compound	symmetry	theory	result
KSrInCl₆	P3̄1c	r²SCAN+rVV10	unit cell volume 550.3 Å³; number of atoms in the cell 18; volume per atom 30.57 Å³
zinc-blende InP	F-43m	r2SCAN	volume of the conventional unit cell (8 atoms) 206.1 Å³
Pb₅S₂Se₃	C2/m	PBEsol	volume of the unit cell 545.8 Å³; number of formula units Z 2
LuTlS₂	R3̄m	optB88-vdW	cell volume (hexagonal axes) 302.9 Å³; number of atoms in the cell 12; volume per atom 25.24 Å³
Al₃GaSb₄	P4̄3m	PBEsol	unit-cell volume 232.2 Å³; number of formula units Z 1
Y₅AsS₄	Immm	r2SCAN	unit-cell volume 436.4 Å³; number of atoms in the cell 20
HfOsAs	P-62m	PBEsol	cell volume V (Z = 3) 144.2 Å³
Pd₂Au₃Ag	C2/m	vdW-DF2	unit cell volume (12 atoms) 233.5 Å³; volume per atom 19.46 Å³
KTlZn₂F₆	Fm3̄m	r2SCAN	volume of the conventional unit cell (Z = 4) 545.6 Å³; volume per atom 13.64 Å³
Mo₃N₂	R3̄m	r2SCAN	unit cell volume (hexagonal axes) 168.1 Å³; number of formula units Z 3
Zr4TlC3	R-3m	r2SCAN	cell volume (hexagonal axes) 378.7 Å³; number of atoms in the cell 24; volume per atom 15.78 Å³
BiPb2TaO6	Pmm2	PBEsol	unit-cell volume 167.0 Å³; number of atoms in the cell 10; volume per atom 16.70 Å³